Within r²SCAN, TaFe₄Pt (space group #216) is found to have a states at Fermi level with spin-orbit coupling of 0.34 per eV per atom and a cohesive energy with spin-orbit coupling of 5.38 eV/atom. Within r²SCAN with HSE06 band edges, Bi vacancy in NdBi2O4Br (space group P4/mmm) (in the growth that favours it most) is found to have a formation energy with Fermi level at valence band top (charge +1) of 3.24 eV, a formation energy with Fermi level at valence band top (charge 0) of 4.18 eV and a formation energy with Fermi level at valence band top (charge -3) of 7.01 eV. Within N12, B₃PAsSb (space group #156) is found to have a volume of 14.1 Å³ per atom. MnNi₃Ga₂ (space group #164) was studied in GGA-PBEsol, where its net moment equals 0.64 μB per atom. Ni₃AgZn₄ (space group #166) was studied in r²SCAN, where its permittivity at 633 nm (ε1) equals -6.2 and its permittivity at 633 nm (ε2) equals 10. Within r²SCAN, a neutral V_{P} center in BiMg₂O₂(PO₄) (space group #63) (P-rich) is found to have a unrelaxed formation energy of 17.52 eV and a change of net moment of 1 μB. tetragonal InGaSb₂(001) [zincblende (100)] on top of titanium dioxide (100) [P4₂/mnm], fit 3 was studied in r²SCAN+rVV10 with HSE06 band edges, where its valence offset (film less substrate) equals 3.30 eV and its conduction offset (film less substrate) equals 0.0384 eV. Mg on Sc's site in Sr3ScP3 (space group P21/c) was studied in r²SCAN+rVV10 with HSE06 band edges, where its zero phonon line (electron capture at charge 0) equals 1.76 eV, its relaxation energy (electron capture at charge 0) equals 0.38 eV, its mean phonon energy (electron capture at charge 0) equals 25 meV, its lower bound on the Huang Rhys factor (electron capture at charge 0) equals 15.3, its classical barrier to nonradiative capture (electron capture at charge 0) equals 1.28 eV and its emission peak if radiative (electron capture at charge 0) equals 1.39 eV. Within r²SCAN+rVV10, CaSn₃S₄ (space group #6) is found to have a hydrostatic bulk modulus of 43.4 GPa. Within GGA-PBEsol, ordered Ta₀.₅Nb₀.₅V₂ (space group #216) (remark: without LO-TO splitting) is found to have a top optical phonon of 366 cm⁻¹. TaFe₂Ru₉Ga₂Al₄ (1-10) (space group #2) was studied in r²SCAN, where its work function equals 4.50 eV. Ba5Ru2O10 (space group C2221) was studied in r²SCAN, where its highest mode slope equals 5.5 cm-1/GPa, its highest mode Gruneisen parameter equals 0.61, its least Gruneisen parameter of modes from 50 cm-1 equals -0.2 and its bulk modulus equals 82 GPa. Within HSE, RbAgNpBr6 (space group P-31c) is found to have a computed least direct gap of 2.37 eV. CsK2P (space group Fm-3m) was studied in PET-MAD-S 1.6 (machine-learned potential), where its energy of formation equals -0.32 eV per atom. Within r²SCAN, PbLaPaO₂ (space group #107) is found to have a site moments (Pb) of -0.03 μB and a site moments (Pa) of 0.62 μB. alpha-HC(NH2)2SnI3 (space group Amm2) was studied in r²SCAN (remark: has imaginary modes; without LO-TO splitting), where its top optical phonon equals 3630 cm⁻¹.